First-principles data

Task: estimate the r²SCAN result for orthorhombic MgInCrS4 in Imma.
Answer: average electron effective mass 0.90 m0

Task: estimate the r2SCAN+rVV10 result for triclinic C4H5AgN4S2 in P-1.
Answer: convex hull distance ΔE_hull 205 meV atom⁻¹, cohesive energy 4.43 eV/atom and crystallographic density Dx 2.39 g/cc